Q: What does LDA give for rhombohedral ScGaN2 (R-3m)?
A: The cell volume V (hexagonal axes) is 120.5 Å³ and the number of formula units Z is 3.

Q: What does HISS give for HfIn2Al (I-4m2)?
A: The cell volume V (8 atoms) is 162.6 Å³ and the volume per atom is 20.32 Å³.

Q: What does GFN1-xTB (tight binding) give for Ga5AlAs6 (R3)?
A: The cell volume V (hexagonal axes, Z = 3) is 850.3 Å³ and the volume per atom is 23.62 Å³.

Task: estimate the PET-OMat-S (machine-learned potential) result for GaAlN2 (P3m1).
Answer: cell volume V 44.73 Å³, number of formula units Z 1 and volume per atom 11.18 Å³

Q: What does HSE give for cubic MgPtNiAl (F-43m)?
A: The cell volume V is 220.6 Å³ and the number of formula units Z is 4.

Q: What does r2SCAN+U give for Li2MgMnBr6 (R3)?
A: The cell volume V (hexagonal axes, Z = 3) is 732.0 Å³ and the volume per atom is 24.40 Å³.

Q: What does SCAN+rVV10 give for TaSiTe (P4/nmm)?
A: The cell volume V (6 atoms) is 124.5 Å³.

Q: What does r2SCAN+SOC give for Sc3GeN (Pm-3m)?
A: The cell volume V (Z = 1) is 82.17 Å³.

Q: What does r²SCAN give for hexagonal V3GaB8 (P6/mmm)?
A: The cell volume V (Z = 1) is 100.9 Å³.

Q: What does r²SCAN give for rhombohedral Li3Ni4O7 (R3)?
A: The cell volume V (hexagonal axes) is 351.5 Å³, the number of atoms in the cell is 42 and the volume per atom is 8.370 Å³.

Q: What does PET-OMat-S (machine-learned potential) give for Cu2HgSnSSe3 (Cm)?
A: The cell volume V (Z = 2) is 392.8 Å³.

Q: What does mBEEF give for tetragonal NbSiC (P4/nmm)?
A: The cell volume V is 70.09 Å³ and the number of atoms in the cell is 6.

Q: What does r2SCAN+rVV10 give for rhombohedral KTl2SbCl6 (R3)?
A: The cell volume V (hexagonal axes) is 935.7 Å³, the number of formula units Z is 3 and the volume per atom is 31.19 Å³.

Task: estimate the r²SCAN result for orthorhombic SrCa3Zn2As4 (Amm2).
Answer: cell volume V 583.7 Å³ and number of atoms in the cell 20

Q: What does r²SCAN give for orthorhombic Fe2CoRhP2 (Pmc21)?
A: The cell volume V (Z = 2) is 136.4 Å³.

Task: estimate the MACE-MPA-0 (machine-learned potential) result for tetragonal SiGe5N8 (I-4).
Answer: cell volume V (28 atoms) 320.1 Å³ and volume per atom 11.43 Å³

Task: estimate the GGA-PBEsol result for hexagonal Sr3Si5 (P-62m).
Answer: cell volume V (Z = 1) 196.2 Å³

Q: What does r2SCAN+rVV10 give for rhombohedral Mg3SiTe (R-3m)?
A: The cell volume V (hexagonal axes) is 772.8 Å³, the number of formula units Z is 6 and the volume per atom is 25.76 Å³.

Q: What does r²SCAN give for MgCu9Sn2 (P-4m2)?
A: The cell volume V (12 atoms) is 165.8 Å³.

Task: estimate the r²SCAN result for Hf3Ta3Si4 (Amm2).
Answer: cell volume V (Z = 2) 333.2 Å³ and volume per atom 16.66 Å³

Task: estimate the r²SCAN result for cubic ScGa3N4 (P-43m).
Answer: cell volume V 97.53 Å³, number of atoms in the cell 8 and volume per atom 12.19 Å³

Task: estimate the LDA result for face-centered cubic Sn.
Answer: cell volume V (4 atoms) 106.3 Å³

Q: What does GGA-PBEsol give for tetragonal Ba4Mo5O15 (P4/m)?
A: The cell volume V (Z = 1) is 312.7 Å³ and the volume per atom is 13.03 Å³.

Task: estimate the GGA-PBEsol result for trigonal Rh2Ga2Ge (P-3m1).
Answer: cell volume V (Z = 1) 76.95 Å³

Q: What does HSE give for rhombohedral La3SnO6 (R-3)?
A: The cell volume V (hexagonal axes) is 1044 Å³, the number of formula units Z is 6 and the volume per atom is 17.40 Å³.

Q: What does PET-OMat-S (machine-learned potential) give for cubic InAlSb2 (F-43m)?
A: The cell volume V is 2129 Å³, the number of formula units Z is 16 and the volume per atom is 33.26 Å³.

Q: What does r2SCAN+D4 give for monoclinic Sc2SeSCl2 (P2/c)?
A: The cell volume V (Z = 2) is 288.7 Å³.

Task: estimate the EAM (force field) result for orthorhombic FeCo4Pt (Amm2).
Answer: cell volume V (12 atoms) 139.3 Å³

Task: estimate the r²SCAN result for SrPa2O6 (C2/c).
Answer: cell volume V 490.7 Å³, number of formula units Z 4 and volume per atom 13.63 Å³

Task: estimate the PET-OMAD-S (machine-learned potential) result for trigonal C7Si (P3m1).
Answer: cell volume V (8 atoms) 53.93 Å³

Task: estimate the r²SCAN result for CaY2InC (P4/mmm).
Answer: cell volume V 122.1 Å³, number of formula units Z 1 and volume per atom 24.41 Å³

Q: What does SCAN+rVV10 give for N2S3O2 (C2/c)?
A: The cell volume V (28 atoms) is 453.4 Å³.